crystal  symmetry  functional  result
Cr₃C₂  R-3c  r²SCAN  Cr-site Vzz -3.95 ×10²¹ V/m²; quadrupole asymmetry parameter for chromium 0.82; absolute value of the nuclear quadrupole coupling constant of chromium 14.3 MHz; Cr NQR frequency ν_NQR (highest line) 7.93 MHz; C-site Vzz -0.68 ×10²¹ V/m²; quadrupole asymmetry parameter for carbon 0.68
BaGeN2  Cmce  r²SCAN  one-dimensional rms displacement of Ba atoms at 0 K 0.038 Å; one-dimensional rms displacement of Ge atoms at 0 K 0.036 Å; one-dimensional rms displacement of N atoms at 0 K 0.060 Å